Computed values

Calculations on the neutral Se vacancy (VSe) in CdI2-type tin diselenide (Se-rich regime) with r2SCAN+rVV10 yield a unrelaxed formation energy of 2.24 eV and a change of net moment of 0.0 μB.
With r2SCAN, we obtain for a neutral Zn vacancy in Ba3ZnSb2O9 (P63/mmc) (Zn-rich) a unrelaxed formation energy of 7.78 eV.
With r2SCAN, we obtain for the neutral vanadium vacancy (Vac_V) in tetragonal Ga4 V2 Zr1 (I4/mmm) (V-rich regime) a unrelaxed formation energy of 2.28 eV and a change of net moment of 2.2 μB.
Calculations on the neutral Rh vacancy (VRh) in rhombohedral F6 Mg1 Rh1 (R-3) (Rh-rich regime) with r2SCAN (remark: ends as Mg on Rh's site beside a vacancy of Mg) yield a unrelaxed formation energy of 12.94 eV and a change of net moment of 1 μB.
Calculations on the neutral Zr vacancy (VZr) in tetragonal Sn1 Te1 Zr1 (P4/nmm) (Zr-rich regime) with r2SCAN yield a unrelaxed formation energy of 2.46 eV and a change of net moment of 0.0 μB.
With r2SCAN, we obtain for a neutral Bi vacancy in BiInO2 (P63/mmc) (Bi-rich) a unrelaxed formation energy of 0.70 eV.
Calculations on a neutral S vacancy in PbS2 (I4/mcm) (S-rich) with r2SCAN yield a unrelaxed formation energy of 1.13 eV and a change of net moment of 0.0 μB.
With r2SCAN+rVV10, we obtain for the neutral Se vacancy (VSe) in 2H-molybdenum diselenide (Se-rich regime) a unrelaxed formation energy of 3.27 eV and a change of net moment of 0.0 μB.
With r2SCAN, we obtain for a neutral Mg vacancy in SrMg2Pt (Cmcm) (Mg-rich) a unrelaxed formation energy of 1.53 eV and a change of net moment of 0.0 μB.
Calculations on the neutral Zn vacancy (VZn) in tetragonal Mg15 O16 Zn1 (P4/mmm) (Zn-rich regime) with r2SCAN yield a unrelaxed formation energy of 7.21 eV.
With r2SCAN, we obtain for the neutral C vacancy (VC) in cementite-type tricobalt carbide (C-rich regime) a unrelaxed formation energy of -0.44 eV and a change of net moment of 2.6 μB.
Calculations on a neutral lattice vacancy (VBa) in barium-I (Ba-rich regime) with r2SCAN yield a unrelaxed formation energy of 1.27 eV.
Calculations on the neutral Si vacancy (VSi) in tetragonal B2 Fe5 Si1 (I4/mcm) (Si-rich regime) with r2SCAN yield a unrelaxed formation energy of 2.44 eV.
Calculations on a neutral Si vacancy in YSi3 (I4/mmm) (site 16m at 0.19 0.19 0.39, Si-rich) with r2SCAN yield a unrelaxed formation energy of 0.43 eV.
With r2SCAN, we obtain for the neutral Co vacancy (VCo) in tetragonal Al4 Co3 Fe1 (P4/mmm) (1b site (0, 0, 0.5), under Co-rich conditions) a unrelaxed formation energy of 1.59 eV and a change of net moment of 1.4 μB.
With r2SCAN, we obtain for the neutral Al vacancy (VAl) in rhombohedral Al4 Co2 Ir1 Ni1 (R-3m) (6c site (0, 0, 0.37), under Al-rich conditions) (remark: ends as Co on Al's site beside a vacancy of Co) a unrelaxed formation energy of 3.40 eV and a change of net moment of 0.5 μB.
With r2SCAN, we obtain for the neutral Nb vacancy (VNb) in A15 niobium-germanium (Pm-3n) (Nb-rich regime) a unrelaxed formation energy of 2.06 eV.
With r2SCAN, we obtain for the neutral Ti vacancy (VTi) in cubic Rh3 Ti1 (Pm-3m) (Ti-rich regime) a unrelaxed formation energy of 4.86 eV and a change of net moment of 0.0 μB.
Calculations on the neutral Cs vacancy (VCs) in monoclinic Ce1 Cs3 Ho2 Te6 (C2/m) (2a site (0, 0, 0), Cs-rich conditions) with r2SCAN+rVV10 yield a unrelaxed formation energy of 2.39 eV.
With r2SCAN, we obtain for the neutral In vacancy (VIn) in orthorhombic In1 La1 Ni2 (Pmma) (In-rich regime) a unrelaxed formation energy of 2.05 eV and a change of net moment of 0.0 μB.
With r2SCAN, we obtain for the neutral Nb vacancy (VNb) in hexagonal Nb2 O9 Sr4 (P63/m) (Nb-rich regime) a unrelaxed formation energy of 18.32 eV and a change of net moment of 1 μB.
Calculations on the neutral Cu vacancy (VCu) in tetragonal Cu1 Ga1 Te4 Zn2 (I-42m) (Cu-rich regime) with r2SCAN+rVV10 yield a unrelaxed formation energy of 0.55 eV.
With r2SCAN, we obtain for the neutral Ti vacancy (VTi) in tetragonal Cu4 Ti3 (I4/mmm) (2a site (0, 0, 0), Ti-rich conditions) a unrelaxed formation energy of 2.65 eV and a change of net moment of 1.6 μB.
With r2SCAN+rVV10, we obtain for a neutral Zn vacancy in ZnIn2SnAs4 (I-42m) (Zn-rich) a unrelaxed formation energy of 2.82 eV and a change of net moment of 0.0 μB.
Calculations on the neutral As vacancy (VAs) in chalcopyrite-ordered Ga2SbAs (As-rich regime) with r2SCAN+rVV10 yield a unrelaxed formation energy of 3.96 eV.
With r2SCAN, we obtain for the neutral C vacancy (Vac_C) in V2CP MAX phase (P63/mmc) (C-rich regime) a unrelaxed formation energy of 1.58 eV and a change of net moment of 0.0 μB.